{"compound": "C7H9Cl4Hg2NO", "space_group": "P-1", "method": "r2SCAN+rVV10", "energy above the hull (EAH) [meV per atom]": 179, "cohesive energy (E_coh) [eV per atom]": 4.07, "crystallographic density D_x [g/cm^3]": 3.47, "formation energy per atom including spin-orbit coupling [eV per atom]": -0.347}
{"compound": "Cd1 Mg2 Se4 Zn1", "space_group": "I-42m", "method": "r2SCAN+rVV10", "energy above the hull (EAH) [meV per atom]": 20, "cohesive energy (E_coh) [eV per atom]": 3.29, "crystallographic density D_x [g/cm^3]": 4.39}
{"compound": "Ba1 Na1 Se4 Ta1", "space_group": "P21/m", "method": "r2SCAN+rVV10", "energy above the hull (EAH) [meV per atom]": 14, "cohesive energy (E_coh) [eV per atom]": 4.64, "crystallographic density D_x [g/cm^3]": 5.20, "formation energy per atom including spin-orbit coupling [eV per atom]": -1.424}
{"compound": "Fe1 La4 O8", "space_group": "Cmmm", "method": "r2SCAN+U", "energy above the hull (EAH) [meV per atom]": 82, "crystallographic density D_x [g/cm^3]": 6.73}
{"compound": "Bi1 K1 Li1 Tl1", "space_group": "R3m", "method": "r2SCAN+rVV10", "energy above the hull (EAH) [meV per atom]": 27, "cohesive energy (E_coh) [eV per atom]": 2.26, "crystallographic density D_x [g/cm^3]": 5.84, "formation energy per atom including spin-orbit coupling [eV per atom]": -0.398}
{"compound": "C6H6N10O10", "space_group": "P21/c", "method": "r2SCAN+rVV10", "energy above the hull (EAH) [meV per atom]": 642, "cohesive energy (E_coh) [eV per atom]": 4.42, "crystallographic density D_x [g/cm^3]": 1.87}
{"compound": "Ba5 Bi4", "space_group": "Cmce", "method": "r2SCAN+rVV10", "energy above the hull (EAH) [meV per atom]": 0.0, "cohesive energy (E_coh) [eV per atom]": 3.56, "crystallographic density D_x [g/cm^3]": 6.59, "formation energy per atom including spin-orbit coupling [eV per atom]": -1.177}
{"compound": "C2 Gd1 Li1 O6", "space_group": "C2/c", "method": "r2SCAN", "energy above the hull (EAH) [meV per atom]": 0.0, "cohesive energy (E_coh) [eV per atom]": 6.08, "crystallographic density D_x [g/cm^3]": 4.50}
{"compound": "C16H40Br6Mg4O5", "space_group": "I-4", "method": "r2SCAN+rVV10", "energy above the hull (EAH) [meV per atom]": 104, "cohesive energy (E_coh) [eV per atom]": 4.02, "crystallographic density D_x [g/cm^3]": 1.89}
{"compound": "Cu1 Na1 Se1", "space_group": "P4/nmm", "method": "r2SCAN", "energy above the hull (EAH) [meV per atom]": 41, "cohesive energy (E_coh) [eV per atom]": 3.22, "crystallographic density D_x [g/cm^3]": 4.90}
{"compound": "sodium iron carbonophosphate (Na3Fe(CO3)(PO4))", "space_group": "P21/m", "method": "r2SCAN+U", "energy above the hull (EAH) [meV per atom]": 0.0, "crystallographic density D_x [g/cm^3]": 3.07, "measured": "density 2.95 g/cm³ (bonshtedtite, specific gravity)"}
{"compound": "neodymium heptatantalate (NdTa7O19)", "space_group": "P-6c2", "method": "r2SCAN", "remark": "4f levels left out", "energy above the hull (EAH) [meV per atom]": 0.0, "crystallographic density D_x [g/cm^3]": 8.47, "formation energy per atom including spin-orbit coupling [eV per atom]": -3.177}